Calculated properties

At the MACE-MPA-0 (machine-learned potential) level, CdZnS$_{2}$ (R3m) shows a volume of the conventional unit cell (hexagonal axes, 12 atoms) of 277.6 Å³.

According to r2SCAN+rVV10, BaFe$_{2}$Sb$_{2}$ (I4/mmm) has a unit-cell volume of 254.5 Å³ and a number of formula units Z of 2.

According to PET-OMAD-S+D3(BJ) (machine-learned potential), C$_{12}$H$_{24}$As$_{2}$Te$_{2}$ (P-1) has a unit cell volume (40 atoms) of 404.3 Å³.

At the LDA level, Mg$_{4}$NiAg$_{3}$Sb$_{4}$ (P-43m) shows a volume of the unit cell of 247.0 Å³, a number of atoms in the cell of 12 and a volume per atom of 20.58 Å³.

According to GFN1-xTB (tight binding), TiPtS$_{2}$Se$_{2}$ (P-3m1) (remark: doubtful: it relaxed to a cell whose proportions differ from the given one's by over 8%) has a conventional cell volume (Z = 1) of 106.7 Å³.

According to r²SCAN, NaPtIn$_{2}$ (Cmcm) has a unit cell volume of 351.7 Å³ and a number of formula units Z of 4.

According to PBEsol, Bi$_{3}$Se$_{2}$S (P-3m1) has a unit cell volume (Z = 1) of 155.9 Å³ and a volume per atom of 25.98 Å³.

According to r²SCAN, Ni$_{5}$Pd$_{12}$Pt (C2/m) has a conventional cell volume (Z = 2) of 505.1 Å³.

At the rev-vdW-DF2 level, PbGeS3 (P21/c) shows a cell volume V (Z = 4) of 499.9 Å³.

At the WC level, Ti$_{3}$V$_{2}$Al (Cmmm) shows a unit-cell volume (Z = 2) of 181.4 Å³.

According to PET-OMat-S (machine-learned potential), BaCaW$_{2}$O$_{8}$ (I-4) has a volume of the unit cell of 376.2 Å³, a number of formula units Z of 2 and a volume per atom of 15.67 Å³.

According to BLYP, Au$_{5}$Ge (C2/m) (remark: doubtful: it relaxed to a cell whose proportions differ from the given one's by over 8%) has a unit cell volume of 231.5 Å³ and a number of atoms in the cell of 12.